Computed values

[r²SCAN+rVV10] amorphous In77Zn13Ge10 oxide (remark: a learned potential made the glass): mean Born charge (Ge) = 3.52 e, mean Born charge (In) = 3.24 e, mean Born charge (O) = -2.11 e, mean Born charge (Zn) = 2.16 e